Simulation summary

tetragonal Sc5Zr4Ag in No. 123 by DFT (r2SCAN) -> Sc 3d PDOS per atom integrated over occupied states 1.8, band center ε_3d − EF of occupied Sc states -1.07 eV, Zr 4d PDOS per atom integrated over occupied states 3.3, band center ε_4d − EF of occupied Zr states -1.08 eV, Ag 4d PDOS per atom integrated over occupied states 9.8, band center ε_4d − EF of occupied Ag states -5.18 eV